crystal  symmetry  functional  long-wavelength limit of the optical refractive index n∞  clamped-ion dielectric permittivity ε(∞)  refractive index n (λ = 589 nm)  optical birefringence (λ → ∞)  birefringence at 589 nm  reciprocal dispersive power
Cu1 F6 Sn1  P-1, #2  r²SCAN shifted to the HSE06 gap  1.47  2.15  1.48  0.028  0.031  70